With r2SCAN with HSE06 band edges, we obtain for Ta on Nb's site in Nb9O21(PO4) in I-4 (site 2a at 0 0 0) (remark: By its imaginary polar vibration the perfect crystal would distort at 0 K, and these numbers are for the undistorted form) a number of unpaired electrons per defect of charge +3 of 1, a number of unpaired electrons per defect of charge +2 of 0.00 and a number of unpaired electrons per defect of charge 0 of 0.00. With DFT (r2SCAN), we obtain for orthorhombic Mo2IrPt5 in Amm2 (-2% (001) biaxial strain) a mean atomic volume of 15 A^3/atom. With HSE06 + SOC, we obtain for Ga0.875In0.125N/Ga0.75In0.25N, coherently strained to (0001)-oriented In0.3125Al0.6875N (remark: this method failed a lab check: barrier for holes) a valence band offset (Ga0.875In0.125N relative to Ga0.75In0.25N) of -0.108 eV. With r2SCAN+rVV10, we obtain for tetragonal Ti5Si4(001) on a cubic MgO(100) substrate a shortest interatomic distance across the interface of 1.97 Å and an interfacial dipole of 1.35 eV. With hybrid DFT (HSE06), we obtain for NiGeO3 in Pmma a computed energy band gap of 2.9 eV. Calculations on hexagonal NaNd3GeS7 in P63 with DFT (r2SCAN) (remark: without LO-TO splitting) yield a highest-frequency Γ mode without LO–TO splitting of 425 cm⁻¹. Calculations on the point defect Ag_Rh (site 1 of 2) in monoclinic Rh3Ni2CuAl6 in C2/m (1 out of 9) with hybrid DFT (HSE06) yield a DOS within ~0.4 eV of EF of 0.320 states/eV per atom. With r2SCAN with HSE06 band edges, we obtain for Dy on Sn's site in Sn3GeO8 in Immm (site 2a at 0 0 0) (remark: further charges may be stable) a zero-phonon line for electron capture in charge state 0 of 1.95 eV, a reorganisation energy λ for electron capture by a centre of charge 0 of 1.12 eV, a ⟨ħω⟩ (e⁻ capture, initial q = 0) of 52 meV, a lower limit of the Huang-Rhys parameter for electron capture at q = 0 of 21.4, a classical barrier for electron capture by multiphonon emission at a center of charge 0 of 0.15 eV and an emission peak energy for radiative electron capture in charge state 0 of 0.83 eV. Calculations on monoclinic Mg2HfO4 in C2/m with DFT-PBEsol yield a mean atomic volume of 13 A^3/atom. Calculations on triclinic Li2ScTlS2Se2 in P1 (-2.25% uniaxial deformation along [010]) with DFT (r2SCAN) (remark: without LO-TO splitting) yield a highest-frequency Γ mode without LO–TO splitting of 359 cm⁻¹. With r2SCAN+rVV10, we obtain for beta-cuprous aluminum tetrachloride a conduction-band effective mass of 0.42 m_0. With r2SCAN+rVV10, we obtain for hexagonal PrGdH2Br4 in P-6m2 (remark: 4f levels left out) a distance to the convex hull of 6 meV/atom, a theoretical density of 5.46 g/cm³ and a net moment μ_net not counting the praseodymium 4f electrons of 0.00 μB per formula unit. With DFT (r2SCAN), we obtain for InGaSiF6 in P3m1 an upper bound on the polarization switching barrier of 578 meV/atom, an upper bound on the polar well depth of 41.1 meV/atom, an intrinsic coercive field Ec (upper bound) of 138 MV/cm and an energy of the nonpolar reference structure relative to the polar phase of 578 meV/atom. Calculations on tetragonal BaPdSn3 in I4mm with DFT (r2SCAN) yield a mean atomic volume of 27 A^3/atom. Calculations on monoclinic Rb3LaBr6 in P21/c with r2SCAN+rVV10 yield a distance to the convex hull of 47 meV/atom, a cohesive energy per atom of 3.67 eV/atom and a theoretical density of 3.67 g/cm³. With r2SCAN+U, we obtain for orthorhombic RaNpO3 in Imma an average QTAIM charge of Ra of 1.61 e, an average QTAIM charge of Np of 2.46 e and an average QTAIM charge of O of -1.36 e. With r2SCAN+U+rVV10, we obtain for ScCrO2Br2 in Pmm2 a conduction-band effective mass of 1.50 m_0. With r2SCAN+rVV10, we obtain for monoclinic K3ScBr6 in C2/c a theoretical density of 3.15 g/cm³, an E_compound − E_competing phases of 23 meV/atom and a cohesive energy per atom of 3.56 eV/atom. Calculations on trigonal MgSb4Te7 in P-3m1 with r2SCAN+rVV10 shifted to the HSE06 gap yield a computed energy difference ΔE (absorption onset minus band gap) of 0.12 eV, a direct absorption onset at α = 10 μm⁻¹ of 1.05 eV, a 589 nm absorption coefficient due to k-conserving transitions of 82 per μm and a theoretical maximum power conversion efficiency of a 0.5 μm thick solar cell from direct absorption of 16.9 %. With hybrid DFT (HSE06), we obtain for a nearest-neighbor V_In–Si_In pair in c-indium oxide (remark: the host may rearrange around Si_In–v_In(+3); another spin is within 0.1 eV) a net spin moment at charge +3 of 1 μ_B. With r2SCAN+U, we obtain for monoclinic Ag3FeCl2F6 in C2/m a bare plasma frequency ωpl of 0.66 eV, an rms band velocity at the Fermi level of 1.23 ×10⁵ m/s, an electrical resistivity times electron MFP of 151 ×10⁻¹⁶ Ω m², a smallest principal plasma frequency of 0.50 eV, a largest principal plasma frequency of 0.89 eV and a ρ0λ along the best axis of 90.7 ×10⁻¹⁶ Ω m². With DFT (r2SCAN), we obtain for orthorhombic SrAu3Ga2 in Pnma (spin-restricted) a theoretical density of 10.71 g/cm³, a cohesive energy per atom of 3.52 eV/atom and an electronic density of states at the Fermi level N(EF) of 0.386 per eV per atom. Calculations on Y3NbO7 in C2221 with DFT (r2SCAN) yield a most intense Raman peak of 774 cm⁻¹, an integrated intensity of the strongest Raman line as a percentage of the total of 27, a scattering efficiency of the most intense Raman band of 240 ×10⁻⁹ per cm per sr, a total Raman scattering efficiency S of 880 ×10⁻⁹ per cm per sr and a ⟨ε∞⟩ of 4.37. With r2SCAN+rVV10, we obtain for monoclinic C3H6N2O4 in P21/c a ratio of bulk to shear moduli (K/G) of 1.94, a longitudinal wave speed cL of 3.83 km s⁻¹, a transverse speed of sound of 2.12 km s⁻¹, an average sound velocity of 2.36 km s⁻¹, a TD of 342 K and a κ_min of 1.1 W/m·K.